Simulation summary

We ran revPBE0 on Ag4 F2 Se1 (I4/mmm) and found that its calculated band gap is 2.75 eV.